Compound  Symmetry  Functional  Result
Ga2 Ir1  No. 63  DFT (r2SCAN)  cell volume V 550.8 Å³; number of formula units Z 12; volume per atom 15.30 Å³
In1 Na1 Pd3 Sn1  No. 156  DFT (r2SCAN)  cell volume V (6 atoms) 122.1 Å³